Ge5Te3SeS in No. 160, temperature: 300, bands: hse06, carriers: electrons, doping: 19 | AMSET without the carriers' screening of phonons (r2SCAN's bands fitted to HSE06's, with spin-orbit coupling) | AMSET-predicted Seebeck coefficient α at 300 K for 10¹⁹ cm⁻³ electron doping: -236 μV K⁻¹ | AMSET power factor at 300 K and optimal electron doping: 34.8 μW/(cm K²) | AMSET power factor at 300 K and optimal electron doping along the most favourable axis: 44.4 μW/(cm K²) | n-type power factor anisotropy at 300 K (AMSET, best-axis peak over worst-axis value at the same doping): 1.5 | ZT at optimal n-type doping (T = 300 K, assumed κL): 0.61